Simulation summary

When Ni–Si metallic glass (64 at.% Ni and 36 at.% Si) is calculated with r2SCAN (remark: a learned potential made the glass; some cells are partly ordered; not converged), the thermopower at 300 K is 3.1 μV K⁻¹. When amorphous W57B31Mo12 is calculated with r2SCAN (remark: a learned potential made the glass; not converged), the thermopower at 300 K is 0.8 μV K⁻¹. We ran r2SCAN on Ca–Ti–Mg metallic glass (68 at.% Ca, 20 at.% Ti and 12 at.% Mg) (remark: a learned potential made the glass; the alloy has partly unmixed; not converged) and found that its thermopower at 300 K is 5.8 μV K⁻¹. When Ni–Ta–P metallic glass (56 at.% Ni, 28 at.% Ta and 16 at.% P) is calculated with r2SCAN (remark: a learned potential made the glass; not converged), the thermopower at 300 K is 2.5 μV K⁻¹.